DFT results

r2SCAN run on Gd2S3-type Sc2O3 (Pnma) finished: unit-cell volume (Z = 4) = 206.5 Å³
SevenNet-l3i5 (machine-learned potential) run on LuGaAl2O6 (P4/mmm, no. 123) finished: unit-cell volume (Z = 1) = 98.18 Å³
r2SCAN run on Y17CoZr6O36 (P1, no. 1) finished: unit-cell volume = 862.2 Å³, number of formula units Z = 1, volume per atom = 14.37 Å³
MACE-MPA-0 (machine-learned potential) run on CuPt2Si (C2/m) (remark: doubtful: it relaxed to a cell whose proportions differ from the given one's by over 8%) finished: unit-cell volume = 224.7 Å³, number of atoms in the cell = 16
HSE06+D3 run on LaTiO2N (P212121) finished: unit-cell volume (20 atoms) = 237.0 Å³, volume per atom = 11.85 Å³
PET-OMat-S (machine-learned potential) run on Mg4Sn3SiN8 (P3m1, no. 156) finished: unit-cell volume = 216.1 Å³, number of formula units Z = 1, volume per atom = 13.51 Å³
rev-vdW-DF2 run on Hg2SO4 (P2/c) finished: unit-cell volume = 240.2 Å³, number of atoms in the cell = 14, volume per atom = 17.16 Å³
optB86b-vdW run on AlO(OH) (Pmn21) finished: unit-cell volume (8 atoms) = 57.20 Å³, volume per atom = 7.150 Å³